LaYO2(O2) (Cm) / DFT-r2SCAN / calculated non-polar reference's band gap: 3.27 eV